Calculations on tetragonal Cu2MgSc3 (P4/mmm, no. 123) with DFT-r2SCAN yield a cell volume V (6 atoms) of 115.1 Å³.
With EAM (force field), we obtain for hexagonal titanium (Ti) (P6/mmm, no. 191) a conventional cell volume of 52.47 Å³, a number of atoms in the cell of 3 and a volume per atom of 17.49 Å³.
Calculations on orthorhombic Co4La2MgZn (Amm2, no. 38) with HISS (remark: doubtful: it relaxed to a cell whose proportions differ from the given one's by over 8%) yield a volume of the unit cell of 351.9 Å³ and a number of formula units Z of 2.
Calculations on TiCuSi (P4/nmm) with DFT-PBE yield a unit cell volume (Z = 2) of 84.00 Å³.
With DFT-r2SCAN, we obtain for orthorhombic Al6Fe6Zr (Immm, no. 71) a unit cell volume of 356.5 Å³ and a number of atoms in the cell of 26.
With DFT-HSE06, we obtain for trigonal Ca3Se2Te (P-3m1, no. 164) a unit cell volume (Z = 1) of 169.5 Å³.
With DFT-PBEsol, we obtain for orthorhombic MgGeN2 (Pna21) a unit cell volume (16 atoms) of 188.7 Å³ and a volume per atom of 11.79 Å³.
Calculations on tetragonal AlAs8In7 (P-42m, no. 111) with PET-OMat-S (machine-learned potential) yield a cell volume of 460.8 Å³, a number of formula units Z of 1 and a volume per atom of 28.80 Å³.
With rev-vdW-DF2, we obtain for cubic Al3Fe (Pm-3m, no. 221) (remark: doubtful) a volume of the unit cell of 54.13 Å³ and a number of atoms in the cell of 4.
Calculations on monoclinic C4H12N6 (P21/c, no. 14) with r2SCAN+rVV10 yield a volume of the conventional unit cell of 326.5 Å³ and a number of formula units Z of 2.
Calculations on tetragonal Ta2TiW5 (I4/mmm, no. 139) with DFT-r2SCAN yield a conventional cell volume of 260.6 Å³ and a number of formula units Z of 2.
Calculations on tetragonal AgCuNb4 (P4mm, no. 99) with vdW-DF3-opt1 yield a unit-cell volume of 99.63 Å³ and a number of atoms in the cell of 6.